Simulation summary

At the r2SCAN meta-GGA level, intermetallic Nb2Co7 [Fmmm] (at 600 K) (remark: metallic, and in good metals electrons carry most of the heat; the lattice part leaves out scattering by electrons, so may be too high) shows a κph ∥ a of 5.5 W/m-K, a κL,b of 5.0 W/m-K and a κph ∥ c of 4.5 W/m-K. According to r2SCAN meta-GGA, Sr2PrSbO6 [P21/c] (at 600 K) has a κph ∥ a of 1.5 W/m-K, a κL,b of 1.4 W/m-K and a κph ∥ c of 1.4 W/m-K. According to r2SCAN meta-GGA, CaCrO4 [I41/a] (at 600 K) has a κph ∥ a of 2.2 W/m-K, a κL,b of 2.2 W/m-K and a κph ∥ c of 1.6 W/m-K. According to r2SCAN meta-GGA, the titanium nickel aluminum antimonide Ti2Ni2AlSb [I-42d] (at 600 K) has a κ_lat of 6.2 W/m-K, a monoisotopic lattice thermal conductivity of 6.3 W/m-K, a κ_lat (grain size 100 nm) of 4.2 W/m-K, a lattice heat diffusivity of 2.5 mm²/s, a constant-volume heat capacity of 2.48 MJ/(m³ K) and a heat-capacity-weighted anharmonic linewidth (% of frequency) of 1.1. At the r²SCAN+rVV10 level, the gallium chromium vanadium telluride GaCr3VTe8 [R3m] (at 300 K) (remark: metallic, and in good metals electrons carry most of the heat; the lattice part leaves out scattering by electrons, so may be too high) shows a κph ∥ a of 1.3 W/m-K, a κL,b of 1.3 W/m-K and a κph ∥ c of 1.5 W/m-K. According to r2SCAN meta-GGA, BaMn2AsP [I4mm] (at 600 K) has a κph ∥ a of 2.4 W/m-K, a κL,b of 2.4 W/m-K and a κph ∥ c of 1.3 W/m-K. According to r2SCAN meta-GGA, CuSc5Se8 [F-43m] (at 600 K) has a κ_lat of 1.8 W/m-K, a monoisotopic lattice thermal conductivity of 1.8 W/m-K, a κ_lat (grain size 100 nm) of 1.3 W/m-K, a lattice heat diffusivity of 1.1 mm²/s, a constant-volume heat capacity of 1.68 MJ/(m³ K) and a heat-capacity-weighted anharmonic linewidth (% of frequency) of 4.5. At the r2SCAN meta-GGA level, the hafnium ruthenium palladium antimonide Hf2RuPdSb2 [I-42d] (at 600 K) shows a κ_lat of 6.0 W/m-K, a monoisotopic lattice thermal conductivity of 6.0 W/m-K, a κ_lat (grain size 100 nm) of 4.1 W/m-K, a lattice heat diffusivity of 3.0 mm²/s, a constant-volume heat capacity of 1.97 MJ/(m³ K) and a heat-capacity-weighted anharmonic linewidth (% of frequency) of 1.1. According to r2SCAN meta-GGA, the strontium rhodium ruthenium oxide SrRhRuO6 [P312] (at 600 K) has a κph ∥ a of 3.5 W/m-K, a κL,b of 3.5 W/m-K and a κph ∥ c of 1.5 W/m-K. According to r2SCAN meta-GGA, SrMgB2O5 [P21/c] (at 300 K) has a κph ∥ a of 1.8 W/m-K, a κL,b of 2.6 W/m-K and a κph ∥ c of 2.4 W/m-K. At the r2SCAN meta-GGA level, chalcopyrite BeSiN2 [I-42d] (at 300 K) shows a κph ∥ a of 170 W/m-K, a κL,b of 170 W/m-K and a κph ∥ c of 200 W/m-K. According to r²SCAN+U, the nickel hafnium tin oxide Ni2HfSnO6 [R3] (at 600 K) has a κph ∥ a of 6.0 W/m-K, a κL,b of 6.0 W/m-K and a κph ∥ c of 6.7 W/m-K. According to r2SCAN meta-GGA, orthorhombic Nd2TiO5 (at 300 K) has a κph ∥ a of 4.5 W/m-K, a κL,b of 8.4 W/m-K and a κph ∥ c of 4.0 W/m-K. According to r²SCAN+rVV10, ordered Mg0.5Zn0.5Te [R3m] (at 300 K) has a κ_lat of 9.6 W/m-K, a monoisotopic lattice thermal conductivity of 9.9 W/m-K, a κ_lat (grain size 100 nm) of 4.8 W/m-K, a lattice heat diffusivity of 7.5 mm²/s, a constant-volume heat capacity of 1.28 MJ/(m³ K) and a heat-capacity-weighted anharmonic linewidth (% of frequency) of 0.95. At the r²SCAN+rVV10 level, AgMg2GaTe4 [I-42m] (at 300 K) shows a κph ∥ a of 2.6 W/m-K, a κL,b of 2.6 W/m-K and a κph ∥ c of 2.5 W/m-K. According to r²SCAN+U, the calcium iron fluoride CaFeF5 [P21/c] (at 300 K) has a κph ∥ a of 1.6 W/m-K, a κL,b of 1.8 W/m-K and a κph ∥ c of 1.8 W/m-K. According to r²SCAN+rVV10, ordered SrSe0.2S0.8 [C2/m] (at 600 K) has a κ_lat of 3.7 W/m-K, a monoisotopic lattice thermal conductivity of 3.7 W/m-K, a κ_lat (grain size 100 nm) of 2.6 W/m-K, a lattice heat diffusivity of 2.5 mm²/s, a constant-volume heat capacity of 1.47 MJ/(m³ K) and a heat-capacity-weighted anharmonic linewidth (% of frequency) of 2.6. According to r2SCAN meta-GGA, green phase BaDy2CuO5 (at 600 K) has a κ_lat of 2.3 W/m-K, a monoisotopic lattice thermal conductivity of 2.3 W/m-K, a κ_lat (grain size 100 nm) of 1.9 W/m-K, a lattice heat diffusivity of 0.80 mm²/s, a constant-volume heat capacity of 2.90 MJ/(m³ K) and a heat-capacity-weighted anharmonic linewidth (% of frequency) of 5.0. According to r²SCAN+rVV10, Janus SnSeS [P3m1] (at 300 K) has a κph ∥ a of 12 W/m-K, a κL,b of 12 W/m-K and a κph ∥ c of 1.9 W/m-K. At the r²SCAN+rVV10 level, BaAsSe3 [P21/c] (at 300 K) shows a κ_lat of 0.91 W/m-K, a monoisotopic lattice thermal conductivity of 0.91 W/m-K, a κ_lat (grain size 100 nm) of 0.69 W/m-K, a lattice heat diffusivity of 0.69 mm²/s, a constant-volume heat capacity of 1.32 MJ/(m³ K) and a heat-capacity-weighted anharmonic linewidth (% of frequency) of 2.3. According to r2SCAN meta-GGA, MgCr2S4 [Fd-3m] (at 300 K) has a κ_lat of 21 W/m-K, a monoisotopic lattice thermal conductivity of 21 W/m-K, a κ_lat (grain size 100 nm) of 9.1 W/m-K, a lattice heat diffusivity of 11 mm²/s, a constant-volume heat capacity of 1.92 MJ/(m³ K) and a heat-capacity-weighted anharmonic linewidth (% of frequency) of 0.43. At the r²SCAN+rVV10 level, the zirconium selenide ZrSe2 [R-3m] (at 600 K) shows a κ_lat of 3.9 W/m-K, a monoisotopic lattice thermal conductivity of 3.9 W/m-K, a κ_lat (grain size 100 nm) of 2.6 W/m-K, a lattice heat diffusivity of 2.5 mm²/s, a constant-volume heat capacity of 1.55 MJ/(m³ K) and a heat-capacity-weighted anharmonic linewidth (% of frequency) of 5.4. According to r2SCAN meta-GGA, monoclinic wolframite-type CuWO4 (at 300 K) has a κph ∥ a of 7.0 W/m-K, a κL,b of 6.8 W/m-K and a κph ∥ c of 7.5 W/m-K. According to r2SCAN meta-GGA, Y6CrSi2S14 [P1] (at 600 K) has a κ_lat of 0.97 W/m-K, a monoisotopic lattice thermal conductivity of 0.97 W/m-K, a κ_lat (grain size 100 nm) of 0.87 W/m-K, a lattice heat diffusivity of 0.50 mm²/s, a constant-volume heat capacity of 1.93 MJ/(m³ K) and a heat-capacity-weighted anharmonic linewidth (% of frequency) of 5.0.